DFT results

| crystal | space group | method | result |
|---|---|---|---|
| tetragonal Y2MnGa8 | P4/mmm | r2SCAN | resistivity times mean free path along worst axis 24.7 ×10⁻¹⁶ Ω m² |
| tetragonal MgZr4Co5 | P4/mmm | r2SCAN | resistivity times mean free path along worst axis 46.9 ×10⁻¹⁶ Ω m²; spin polarisation of current 34 % |
| MgAu11 | Cmmm | r2SCAN | resistivity times mean free path along worst axis 11.5 ×10⁻¹⁶ Ω m² |
| ScNiZn2 | Cmcm | r2SCAN | resistivity times mean free path along worst axis 23.1 ×10⁻¹⁶ Ω m² |